crystal; space group; case; theory; energy of the first S K-edge peak below the conduction band minimum (BSE) [eV]; S K-edge linear dichroism [Mb]
(SF₃)(BF₄); #197; element: S; BSE on r2SCAN; 8.6; 0.00